formula & space group & system & functional & remark & result \\
\hline
B1 Cl2 K1 O3 Zn2 & R32 & Zn vacancy defect ($\mathrm{v_{Zn}}$) & r2SCAN with HSE06 band edges & further charges may be stable & no. of unpaired e⁻ (charge 0) 0.00; no. of unpaired e⁻ (charge -1) 1; no. of unpaired e⁻ (charge -2) 0.00 \\
chalcopyrite copper gallium sulfide & - & Ga$_\text{i}$ & r2SCAN with HSE06 band edges & - & no. of unpaired e⁻ (charge +2) 1; no. of unpaired e⁻ (charge +1) 0.00; no. of unpaired e⁻ (charge -1) 0.00 \\
t-lanthanum vanadate & - & La$_\text{i}$ & r2SCAN with HSE06 band edges & further charges may be stable & no. of unpaired e⁻ (charge +3) 0.00; no. of unpaired e⁻ (charge +2) 1; no. of unpaired e⁻ (charge +1) 0.00 \\
triclinic Bi$_{25}$GaO$_{39}$ & P1 & Bi$_\text{Ga}$ & r2SCAN with HSE06 band edges & further charges may be stable & no. of unpaired e⁻ (charge +2) 0.00; no. of unpaired e⁻ (charge +1) 1; no. of unpaired e⁻ (charge 0) 0.00 \\
h-BN & P63/mmc & Fe on B's site & r2SCAN+rVV10 with HSE06 band edges & - & no. of unpaired e⁻ (charge 0) 5; no. of unpaired e⁻ (charge -1) 4; no. of unpaired e⁻ (charge -2) 3 \\
orthorhombic In$_{2}$SnO$_{5}$ & Cmcm & Fe$_\text{Sn}$ & r2SCAN with HSE06 band edges & further charges may be stable & no. of unpaired e⁻ (charge +1) 3; no. of unpaired e⁻ (charge 0) 4; no. of unpaired e⁻ (charge -1) 5 \\
tetragonal RbNaS & P4/nmm & vanadium dopant on a Na site & r2SCAN+rVV10 with HSE06 band edges & further charges may be stable & no. of unpaired e⁻ (charge +2) 2; no. of unpaired e⁻ (charge +1) 3; no. of unpaired e⁻ (charge 0) 4 \\
SrY2Si3O10 & P-1 & La on Sr's site & r2SCAN with HSE06 band edges & further charges may be stable & no. of unpaired e⁻ (charge +1) 0.00; no. of unpaired e⁻ (charge 0) 1 \\
monoclinic YSbSe$_{3}$ & P2$_{1}$/m & Sb$_\text{Se}$, 2e site (0.42, 0.25, 0.34) & r2SCAN+rVV10 with HSE06 band edges & - & no. of unpaired e⁻ (charge 0) 1; no. of unpaired e⁻ (charge -1) 0.00 \\
DyNbO4 & I41/a & F on O's site & r2SCAN with HSE06 band edges & - & no. of unpaired e⁻ (charge +1) 0.00; no. of unpaired e⁻ (charge 0) 1 \\
LiAsF6 & R-3 & O on F's site & r2SCAN with HSE06 band edges & - & no. of unpaired e⁻ (charge +1) 2; no. of unpaired e⁻ (charge 0) 1; no. of unpaired e⁻ (charge -1) 0.00 \\
CsNiCl3-type cesium cadmium bromide & - & O$_\text{Br}$ & r2SCAN+rVV10 with HSE06 band edges & - & no. of unpaired e⁻ (charge +1) 0.00; no. of unpaired e⁻ (charge 0) 1; no. of unpaired e⁻ (charge -1) 0.00 \\
Ca4LaO(BO3)3 & Cm & interstitial O & r2SCAN with HSE06 band edges & - & no. of unpaired e⁻ (charge +1) 1; no. of unpaired e⁻ (charge 0) 0.00; no. of unpaired e⁻ (charge -2) 0.00 \\
chalcopyrite-type CuPN$_{2}$ & - & Va$_\text{Cu}$ & r2SCAN with HSE06 band edges & further charges may be stable & no. of unpaired e⁻ (charge 0) 1; no. of unpaired e⁻ (charge -1) 0.00 \\
α-dibismuth trimolybdenum dodecaoxide & - & Bi$_\text{Mo}$, 4e site (0.04, 0.61, 0.42) & r2SCAN with HSE06 band edges & - & no. of unpaired e⁻ (charge +2) 1; no. of unpaired e⁻ (charge +1) 0.00; no. of unpaired e⁻ (charge 0) 1; no. of unpaired e⁻ (charge -1) 0.00 \\
monoclinic In$_{3}$GaN$_{4}$ & Cm & N$_\text{i}$ & r2SCAN with HSE06 band edges & further charges may be stable & no. of unpaired e⁻ (charge +2) 1 \\
monoclinic aluminum selenide (Al$_{2}$Se$_{3}$) & Cc & N$_\text{Se}$, site 4a: 0.16 0.08 0.38 & r2SCAN+rVV10 with HSE06 band edges & further charges may be stable & no. of unpaired e⁻ (charge 0) 1; no. of unpaired e⁻ (charge -1) 0.00 \\
P-phase copper(I) tetrathiomolybdate & - & Mg$_\text{Cu}$ & r2SCAN+rVV10 with HSE06 band edges & further charges may be stable & no. of unpaired e⁻ (charge +1) 0.00; no. of unpaired e⁻ (charge 0) 1 \\
monoclinic CsAgHfTe$_{3}$ & P2$_{1}$/m & Va$_\text{Te}$, 2e site (0.53, 0.25, 0.87) & r2SCAN+rVV10 with HSE06 band edges & further charges may be stable & no. of unpaired e⁻ (charge +2) 0.00; no. of unpaired e⁻ (charge +1) 1 \\
hexagonal yttrium scandate (YScO$_{3}$) & P6$_{3}$cm & Mg$_\text{Y}$, Wyckoff site 4b, x = 1/3, y = 2/3, z = 0.04 & r2SCAN with HSE06 band edges & further charges may be stable & no. of unpaired e⁻ (charge +1) 0.00; no. of unpaired e⁻ (charge 0) 1; no. of unpaired e⁻ (charge -1) 0.00 \\
orthorhombic Mg$_{2}$GeSiN$_{4}$ & Pmn2$_{1}$ & Li$_\text{Mg}$ & r2SCAN with HSE06 band edges & further charges may be stable & no. of unpaired e⁻ (charge 0) 1; no. of unpaired e⁻ (charge -1) 0.00 \\
kyawthuite (bismuth antimonate) & - & Bi$_\text{i}$ & r2SCAN with HSE06 band edges & further charges may be stable & no. of unpaired e⁻ (charge +5) 0.00; no. of unpaired e⁻ (charge +3) 0.00; no. of unpaired e⁻ (charge +2) 1; no. of unpaired e⁻ (charge +1) 0.00 \\
monoclinic CuAsO$_{4}$ & C2/m & Mo$_\text{As}$ & r2SCAN+rVV10 with HSE06 band edges & - & no. of unpaired e⁻ (charge +1) 0.00; no. of unpaired e⁻ (charge 0) 1 \\
wurtzite indium antimonide & - & Ni$_\text{In}$ & r2SCAN+rVV10 with HSE06 band edges & further charges may be stable & no. of unpaired e⁻ (charge 0) 3; no. of unpaired e⁻ (charge -1) 2 \\